First-principles data

* ReO3-type ZrCaF6: PET-MAD-S 1.6 (machine-learned potential) unit cell volume 621.9 Å³, number of formula units Z 4